Simulation summary

* NiBi2O6 (P42/mnm, no. 136): r2SCAN+U lead of the best altermagnetic order over the best other -14.5 meV per magnetic atom
* Na2Ni2S3O12 (C2/c, no. 15): r2SCAN+U lead of the best altermagnetic order over the best other -0.1 meV per magnetic atom